| crystal | space group | functional | result |
|---|---|---|---|
| ReGa4 | Im-3m | r2SCAN | average partial charge on rhenium by Bader partitioning -0.69 e; average partial charge on gallium by Bader partitioning 0.17 e |
| K3Pt2O4 | Cmcm | r2SCAN | average partial charge on potassium by Bader partitioning 0.84 e; average partial charge on platinum by Bader partitioning 0.82 e; average partial charge on oxygen by Bader partitioning -1.04 e |
| cobalt monogermanide | P6/mmm | r2SCAN | average partial charge on cobalt by Bader partitioning -0.16 e; average partial charge on germanium by Bader partitioning 0.16 e |
| CoNiZn2 | I4/mmm | r2SCAN | average partial charge on cobalt by Bader partitioning 0.02 e; average partial charge on nickel by Bader partitioning -0.30 e; average partial charge on zinc by Bader partitioning 0.14 e |
| CeSc(BO3)2 | R-3 | r2SCAN+U | average partial charge on cerium by Bader partitioning 2.27 e; average partial charge on scandium by Bader partitioning 2.18 e; average partial charge on boron by Bader partitioning 2.41 e; average partial charge on oxygen by Bader partitioning -1.55 e |
| KScP2Se7 | C2 | r2SCAN+rVV10 | average partial charge on potassium by Bader partitioning 0.86 e; average partial charge on scandium by Bader partitioning 1.79 e; average partial charge on phosphorus by Bader partitioning 0.51 e; average partial charge on selenium by Bader partitioning -0.52 e |
| AmICl | Pnma | r2SCAN+rVV10 | average partial charge on americium by Bader partitioning 1.49 e; average partial charge on iodine by Bader partitioning -0.69 e; average partial charge on chlorine by Bader partitioning -0.80 e |
| FrRaNbSe4 | P2_1/m | r2SCAN+rVV10 | average partial charge on francium by Bader partitioning 0.83 e; average partial charge on radium by Bader partitioning 1.51 e; average partial charge on niobium by Bader partitioning 1.67 e; average partial charge on selenium by Bader partitioning -1.00 e |
| Y2Ag3Si | Fmmm | r2SCAN | average partial charge on yttrium by Bader partitioning 1.73 e; average partial charge on silver by Bader partitioning -0.86 e; average partial charge on silicon by Bader partitioning -0.87 e |
| LaCu2Al | P63/mmc | r2SCAN | average partial charge on lanthanum by Bader partitioning 1.40 e; average partial charge on copper by Bader partitioning -1.20 e; average partial charge on aluminum by Bader partitioning 1.01 e |
| Ag2SbAsTe4 | P2/m | r2SCAN+rVV10 | average partial charge on silver by Bader partitioning 0.18 e; average partial charge on antimony by Bader partitioning 0.59 e; average partial charge on arsenic by Bader partitioning 0.19 e; average partial charge on tellurium by Bader partitioning -0.28 e |
| LaRu2GaC | Cmcm | r2SCAN | average partial charge on lanthanum by Bader partitioning 1.65 e; average partial charge on ruthenium by Bader partitioning -0.32 e; average partial charge on gallium by Bader partitioning 0.02 e; average partial charge on carbon by Bader partitioning -1.03 e |